First-principles data

When Ge2Ni3Pd3Si(10-10) (P-62m, #189) (16.1 Å slab) is calculated with PBEsol, the surface energy is 1.72 J/m2.

When CoV11(001) (Immm, #71) (18.4 Å slab) is calculated with LDA (remark: doubtful: it includes the strain energy of another functional's geometry), the surface energy is 3.11 J/m2.

When the (0001) surface of LiBe4P3 (R-3m) is calculated with r2SCAN (remark: may be polar), the surface energy is 1.17 J/m2.

We ran r2SCAN on BCuS2(001) (P21, #4) (CuS-terminated, with B beneath) and found that its surface energy is 0.48 J/m2.